When orthorhombic BeSiN₂ is calculated with optB86b-vdW, the net moment per formula unit is 0.00 μB.

When trigonal Na₂ScIn₃Te₆ (space group P3̄m1) is calculated with r2SCAN+rVV10, the net moment per formula unit is 0.00 μB.